DFT results

Crystal, Symmetry, Theory, Result
Hg2Te, "P3m1, trigonal", r2SCAN+rVV10, volume of the conventional unit cell (78 atoms) 2486 Å³; volume per atom 31.87 Å³
Si-I, -, BLYP, unit cell volume 174.3 Å³; number of atoms in the cell 8
LaRu2Ga2B, P4/mmm, DFT-PBEsol, conventional cell volume (Z = 1) 96.87 Å³
B19 WIr, -, DFT-PBE, unit cell volume 60.25 Å³; number of formula units Z 2
Nb5In, P-62m, DFT (r2SCAN), unit cell volume (Z = 1) 113.0 Å³; volume per atom 18.83 Å³
Pd4Au, Immm, EAM (force field), volume of the unit cell 151.7 Å³; number of atoms in the cell 10; volume per atom 15.17 Å³
Ba2PdS, P4/mmm, hybrid DFT (HSE06), unit cell volume (4 atoms) 134.2 Å³
Y3Ni2Hg3, "P-62m, hexagonal", DFT-PBEsol, volume of the unit cell (8 atoms) 165.6 Å³
Th3P4-type Ti3N4, "I-43d, cubic", DFT-PBE, conventional cell volume 257.0 Å³; number of formula units Z 4; volume per atom 9.180 Å³
beta-WB, Cmcm, PET-OMat-S (machine-learned potential), cell volume 84.02 Å³; number of formula units Z 4; volume per atom 10.50 Å³
LiBaGaF6, P312, DFT-PBE, conventional cell volume 137.3 Å³; number of formula units Z 1
Li2TlPO4, "I-42m, tetragonal", HSEsol, unit-cell volume 195.5 Å³; number of formula units Z 2
TlBiNiMnO6, "Pc, monoclinic", DFT (r2SCAN), unit cell volume 224.2 Å³; number of atoms in the cell 20
Fe3Ir5CoNi, Pm, PET-OMat-S (machine-learned potential), unit-cell volume (10 atoms) 129.3 Å³; volume per atom 12.93 Å³
Ta4ReWCr2, "Pmm2, orthorhombic", PET-OMat-S (machine-learned potential), cell volume 126.9 Å³; number of atoms in the cell 8
CaAg4Al8, "I4/mmm, tetragonal", DFT (r2SCAN), cell volume V 457.1 Å³; number of formula units Z 2